- SrCaLaBiO6 [Pc], holes: r²SCAN with spin–orbit coupling (remark: The holes are so heavy that they may hop rather than move in bands, which the calculation assumes) (S²σ/τ)_max at T = 300 K 12 ×10¹⁰ W/(m K² s), (S²σ/τ)_max at T = 600 K 14 ×10¹⁰ W/(m K² s)
- orthorhombic Ir₂Ni(001) surface [No. 71], 11.7 Å thick film: optB88-vdW electron work function 4.6 eV
- cubic Ca₆Se₈Zr [No. 225], -0.75% equibiaxial strain in (001): GLLB-SC calculated energy gap 3.2 eV
- hexagonal CMgTi₂ [No. 194]: MACE-MPA-0 (machine-learned potential) frequency of the lowest Γ-point optical mode (negative values denote imaginary frequencies) 56.92 cm-1
- MnCoSb2 [Pmma]: HSE06 calculated energy gap 0.0 eV
- monoclinic Fe₂Pd₈Sn [No. 12]: r2SCAN mean Bader atomic volume of iron 10.7 Å^3, mean Bader atomic volume of palladium 16.0 Å^3, mean Bader atomic volume of tin 15.6 Å^3
- epsilon-Fe₂O₃: r²SCAN+U spontaneous polarization Ps 20.2 μC cm⁻², upper-bound estimate of the polarization reversal barrier Eb 16.1 meV atom⁻¹, potential-well depth of the polar phase (upper limit) 16.1 meV atom⁻¹, upper bound on the ideal switching field 18.6 MV/cm, total-energy difference E(nonpolar reference) − E(polar) 16.1 meV atom⁻¹
- rhombohedral AsAtBa₂ [No. 166]: r²SCAN+rVV10 V/N 42 Å^3/atom
- hexagonal MoSSe [No. 187]: r²SCAN with spin–orbit coupling (remark: The undoped crystal's own electrons and holes change the coefficient by 10 μV/K or more up to 10¹⁸ per cm³ at 600 K and up to 10¹⁹ at 900 K, and the second set's often at heavier doping and lower temperature too. Those values hang on the gap, and on giving electrons and holes the same relaxation time. r2SCAN usually makes a gap too narrow. HSE06 gives these bands a gap of 0.97 eV) intrinsic conductivity per unit relaxation time (σ/τ) at T = 600 K 0.014 ×10¹⁸ per Ω m s, intrinsic conductivity per unit relaxation time (σ/τ) at T = 900 K 0.20 ×10¹⁸ per Ω m s
- orthorhombic AgCuO₄P [No. 61]: r2SCAN stiffness coefficient c44 38.8 GPa, stiffness coefficient c55 22.6 GPa, stiffness coefficient c66 39.8 GPa
- rhombohedral Cl₆InSr₂Tl [No. 146]: PBEsol ε(0) 11
- triclinic B₂FeGeO₆ [No. 2]: r²SCAN+U per-axis rms displacement of Fe atoms from equilibrium at 0 K 0.041 Å, per-axis rms displacement of Ge atoms from equilibrium at 0 K 0.033 Å, per-axis rms displacement of B atoms from equilibrium at 0 K 0.050 Å, per-axis rms displacement of O atoms from equilibrium at 0 K 0.051 Å